DFT results

According to MACE-MPA-0 (machine-learned potential), TaNb₃C₄ [#25] has a unit cell volume of 90.34 Å³ and a number of formula units Z of 1.
According to r2SCAN+D3, Sr₃Cr₂O₈ [#166] has a unit cell volume (hexagonal axes, Z = 3) of 533.5 Å³.